With r2SCAN+rVV10, we obtain for HgZnTe2 (space group I-42d) a conventional cell volume of 498.4 Å³, a number of atoms in the cell of 16 and a volume per atom of 31.15 Å³.
Calculations on Sc2GeO5 (space group No. 15) with DFT (r2SCAN) yield a unit-cell volume (Z = 12) of 1218 Å³ and a volume per atom of 12.69 Å³.
Calculations on Li3FeSiO5 (space group No. 1) with r2SCAN+U yield a cell volume V of 160.8 Å³ and a number of atoms in the cell of 20.
With DFT-PBEsol, we obtain for HfV2WO10 (space group P4) a cell volume V (14 atoms) of 188.3 Å³.
Calculations on BaAuIn3 (space group No. 107) with PET-MAD-S 1.6 (machine-learned potential) yield a unit cell volume of 278.4 Å³, a number of atoms in the cell of 10 and a volume per atom of 27.84 Å³.
Calculations on Ba6Cd2As2S5 (space group R-3m) with DFT (r2SCAN) yield a cell volume V (hexagonal axes, 45 atoms) of 1409 Å³.
With DFT (r2SCAN), we obtain for Sr2Ga3Al4Si (space group No. 115) a volume of the conventional unit cell (Z = 1) of 211.1 Å³ and a volume per atom of 21.11 Å³.
With r2SCAN+rVV10, we obtain for K2SBr6 (space group No. 225) a unit cell volume (36 atoms) of 1059 Å³.
Calculations on MgCuGaTe3 (space group No. 8) with DFT (LDA) yield a conventional cell volume (Z = 2) of 334.9 Å³.
Calculations on Pb7CaZr8O24 (space group No. 221) with MACE-MPA-0 (machine-learned potential) yield a volume of the unit cell (40 atoms) of 593.3 Å³.
With DFT (r2SCAN), we obtain for Na2ZnGeS3Te (space group Cm) a cell volume (Z = 2) of 384.9 Å³.
Calculations on PbSi4C (space group Imm2) with PET-OMat-S (machine-learned potential) yield a unit-cell volume (12 atoms) of 234.9 Å³.
With r2SCAN+rVV10, we obtain for CaPbCl2I2 (space group No. 2) a volume of the unit cell (Z = 2) of 427.3 Å³.
With r2SCAN+rVV10, we obtain for mercury dibromide (space group No. 62) a unit cell volume (12 atoms) of 380.4 Å³.
With DFT-PBEsol, we obtain for YTh (space group No. 123) a volume of the conventional unit cell (2 atoms) of 61.10 Å³.
Calculations on Fe2Pd8Pt (space group No. 12) with DFT (r2SCAN) yield a unit cell volume of 321.2 Å³ and a number of formula units Z of 2.
Calculations on beta-brass (CuZn) with DFT (r2SCAN) yield a unit cell volume of 25.01 Å³ and a number of formula units Z of 1.
Calculations on MoPt2-type VPt2 (space group No. 71) with revPBE+D3 yield a unit cell volume of 83.82 Å³, a number of formula units Z of 2 and a volume per atom of 13.97 Å³.
Calculations on ScNiZn3Bi4 (space group P1) with r2SCAN+rVV10 yield a conventional cell volume of 1698 Å³, a number of atoms in the cell of 72 and a volume per atom of 23.58 Å³.
Calculations on Ti2WVSi4 (space group No. 47) with DFT (r2SCAN) yield a unit cell volume (8 atoms) of 112.4 Å³.
Calculations on VGaSi2 (space group No. 129) with DFT (r2SCAN) yield a volume of the unit cell (Z = 2) of 109.1 Å³.
Calculations on BeScON (space group No. 156) with DFT (r2SCAN) yield a unit-cell volume (Z = 1) of 38.44 Å³ and a volume per atom of 9.610 Å³.
With DFT-PBE, we obtain for V2Cu2Al3Ge5 (space group No. 63) a unit cell volume (Z = 4) of 773.8 Å³ and a volume per atom of 16.12 Å³.
With DFT (r2SCAN), we obtain for Mg4TaPN6 (space group No. 8) a unit cell volume of 289.3 Å³ and a number of atoms in the cell of 24.